First-principles data

1. YRhAl in Pnma, No. 62: r2SCAN volume 19.1 Å³/atom